Calculated properties

Ce₂S₂Te in I4/mmm; r²SCAN+SOC; density of electronic states g(E) within roughly 0.2 eV on either side of the Fermi level 0.938 states/eV per atom; highest spin moment of any atom 0.951 μB; maximum on-site orbital magnetic moment (absolute value) 0.093 μB
Fm-3m HfC(100) on P63/mmc WSe2(0001); r²SCAN+rVV10 with HSE06 band edges (remark: this method failed a lab check: a barrier's change between two metals on one substrate); Φ_Bn 0.45 eV; Φ_Bp 0.96 eV
PdPt4Ag in P4/mmm; r2SCAN; Fermi-level density of states 1.32 per eV per atom
La₃IrIn₃Si₂ in P6̄2m; r2SCAN; average QTAIM atomic volume of La 23.0 Å³; average QTAIM atomic volume of Ir 26.4 Å³; average QTAIM atomic volume of In 22.3 Å³; average QTAIM atomic volume of Si 27.7 Å³